K2ZnSbH [P21/m] by r2SCAN+rVV10 -> electron mass (at 2° from c) 0.55 m_e, electron mass (along b) 0.61 m_e, electron mass (at 2° from the normal to the bc plane) 2.1 m_e